compound & symmetry & system & functional & remark & result \\
\hline
PO2F & P212121 & - & r2SCAN+rVV10 and r2SCAN & - & maximum harvesting FOM (e31,f)²/(ε_0ε_r) 0.59 GPa \\
tetragonal MgRh4Si6 & I-42m & - & DFT (r2SCAN) & metallic, and in good metals electrons carry most of the heat & B/G ratio 2.10; longitudinal speed of sound 6.84 km s⁻¹; shear wave velocity 3.69 km s⁻¹; average elastic wave velocity vm 4.12 km s⁻¹; Debye temperature 490 K; lower limit of lattice thermal conductivity 1.3 W/m-K \\
monoclinic ordered In0.25Ga0.75BO3 & C2/c & - & r2SCAN+rVV10 & - & V/N 9.3 Å3/atom \\
rhombohedral Ti3TeS8 & R-3m & - & r2SCAN+rVV10 & - & V/N 21.3 Å3/atom \\
trigonal Ni8Pt & P-3m1 & double counting: fixed, bands: pbesol, kelvin: 600 & PBEsol+DMFT at 600 K with a fixed double counting, paramagnetic & - & DMFT-calculated electronic gap of the paramagnet 0.0 eV; effective mass enhancement from dynamical mean-field theory 2.12; γ_DMFT per f.u. 170.7 mJ/(mol K²); largest long-lived local moment along one axis in paramagnetic DMFT 0.36 μB; largest equal-time local moment ⟨m_z²⟩^(1/2) from dynamical mean-field theory (DMFT) 1.05 μB \\
tetragonal Mg3Pt2Au & P4/mmm & - & hybrid DFT (HSE06) & - & minimum optical phonon frequency ω_min at the Γ point (imaginary modes negative) 59.09 cm⁻¹ \\
Ba3Ni4In4 & I-43m & - & DFT (r2SCAN) & - & V/N 24.2 Å3/atom \\
tetragonal V6MnCo & P4/mmm & - & DFT (r2SCAN) & - & elastic stiffness C11 256 GPa; elastic stiffness C12 152 GPa; elastic stiffness C13 80.9 GPa; elastic stiffness C33 309 GPa; elastic stiffness C44 57.2 GPa; elastic stiffness C66 118 GPa \\
amorphous Sb35Ge15Se50 & - & - & r2SCAN+rVV10 & a learned potential made the glass; its conductivities tend to be high & Cahill–Pohl κ_min at room temperature 0.29 W/m-K; Cahill-Pohl minimum thermal conductivity at high temperature 0.29 W/m-K; longitudinal wave velocity 2.43 km s⁻¹; transverse acoustic velocity 1.32 km s⁻¹ \\
monoclinic Rb2Hg3Br8 & C2/m & - & r2SCAN+rVV10 shifted to the HSE06 gap & - & n(0) 1.87; electronic part of the relative permittivity (εel) 3.49; index of refraction n for 589 nm light 1.93; birefringence Δn at long wavelengths 0.216; Δn(589 nm) 0.243; Abbe value 18 \\
tetragonal HfRu2Zn & P4/mmm & - & DFT (r2SCAN) & - & plasma energy ħω_p 5.62 eV; vF,rms 4.64 ×10⁵ m/s; resistivity–mean free path product (ρλ) 8.00 ×10⁻¹⁶ Ω m²; smallest intraband plasma frequency 5.27 eV; ħω_p (max) 6.27 eV; ρ × λ (best axis) 6.25 ×10⁻¹⁶ Ω m² \\
orthorhombic YCuGa2 & Cmcm & - & DFT (r2SCAN) & - & EFG Vzz (Ga) 3.99 ×10²¹ V/m²; EFG asymmetry (Ga) 0.00; Ga quadrupolar coupling constant CQ (absolute value) 16.5 MHz; position of the highest-frequency peak in the gallium NQR spectrum 8.26 MHz \\
hexagonal PuCl3 & P6_3/m & - & r2SCAN+U & - & magnetization 0.57 T \\
MnAg5 & Amm2 & - & DFT (r2SCAN) & not the ground state & V/N 17.1 Å3/atom \\
monoclinic Li4(O2)9 & P2_1/c & - & DFT (r2SCAN) & - & mean onsite force constant of the lithium atoms 52 N/m; mean onsite force constant of the oxygen atoms 315 N/m \\
orthorhombic AuAlTe2 & Ibam & - & r2SCAN+rVV10 & - & E_exfol 19.6 meV/Å²; exfoliation energy 116 meV per atom; single-layer ionisation potential 5.27 eV; depth of the monolayer conduction band minimum below the vacuum level 3.34 eV \\